First-principles data

compound; symmetry; method; remark; result
orthorhombic palladium diselenide; -; PBE+D3; -; volume of the conventional unit cell (Z = 4) 236.3 Å³
ordered Mg0.25Zn0.75O; Amm2; SevenNet-l3i5 (machine-learned potential); -; "volume of the conventional unit cell 197.7 Å³; number of atoms in the cell 16; volume per atom 12.35 Å³"
SrAl2ZrO6; P4/mmm; DFT-r2SCAN; -; volume of the conventional unit cell (Z = 1) 100.1 Å³
ZrNiIr; Imma; DFT-PBEsol; -; "volume of the conventional unit cell (Z = 4) 179.6 Å³; volume per atom 14.97 Å³"
Mg2ZnCd2O5; Cm; DFT-r2SCAN; -; volume of the conventional unit cell (20 atoms) 269.5 Å³
Li2GeWO6; R-3; DFT-PBE; -; "volume of the conventional unit cell (hexagonal axes) 294.4 Å³; number of atoms in the cell 30"
Zn2SSe; R-3m; WC; -; "volume of the conventional unit cell (hexagonal axes) 208.3 Å³; number of atoms in the cell 12"
SrP; P-62m; DFT-r2SCAN; -; "volume of the conventional unit cell 341.9 Å³; number of formula units Z 6"
AlB5N6; Amm2; GFN1-xTB (tight binding); doubtful: it relaxed to a cell whose proportions differ from the given one's by over 8%; "volume of the conventional unit cell 263.0 Å³; number of atoms in the cell 24; volume per atom 10.96 Å³"
KYS2; R-3m; DFT-PBEsol; -; "volume of the conventional unit cell (hexagonal axes) 300.7 Å³; number of atoms in the cell 12"
TiTaSe4; C2/m; rev-vdW-DF2; -; "volume of the conventional unit cell 260.6 Å³; number of atoms in the cell 12; volume per atom 21.71 Å³"
SrCa3Pd4P4; Pmm2; MACE-MPA-0 (machine-learned potential); -; "volume of the conventional unit cell 245.9 Å³; number of atoms in the cell 12"
strontium metaborate (SrB2O4); P21/c; DFT-r2SCAN; -; "volume of the conventional unit cell 171.8 Å³; number of atoms in the cell 14"
1T-stannic selenide; P-3m1; DFT (LDA); -; "volume of the conventional unit cell 73.39 Å³; number of formula units Z 1; volume per atom 24.46 Å³"
TaAu5; C2/m; DFT-HSE06; -; "volume of the conventional unit cell 210.9 Å³; number of formula units Z 2"
Mo2Fe2GeSi; Pmc21; DFT-r2SCAN; -; "volume of the conventional unit cell 162.1 Å³; number of formula units Z 2"
ferroelectric thiourea (thiocarbamide); -; MACE-MPA-0+D3(BJ) (machine-learned potential); -; "volume of the conventional unit cell 343.0 Å³; number of formula units Z 4"
HgNpCl5; P-1; r2SCAN+rVV10; -; "volume of the conventional unit cell (Z = 2) 417.1 Å³; volume per atom 29.79 Å³"
ZnBe2Te3; Imm2; DFT-r2SCAN; -; "volume of the conventional unit cell 293.9 Å³; number of formula units Z 2; volume per atom 24.49 Å³"
RuCuGa2; P4/mmm; DFT-r2SCAN; -; "volume of the conventional unit cell 53.72 Å³; number of formula units Z 1"
Cs2HfCdBr6; P-3m1; RPBE; -; "volume of the conventional unit cell 382.2 Å³; number of formula units Z 1"
Ag12Al5Ga; P-62m; DFT-r2SCAN; -; volume of the conventional unit cell (Z = 1) 296.8 Å³
D019 trititanium aluminide; -; WC; -; volume of the conventional unit cell (8 atoms) 129.7 Å³
PbGeS3; P21/c; DFT-PBE; -; volume of the conventional unit cell (20 atoms) 548.0 Å³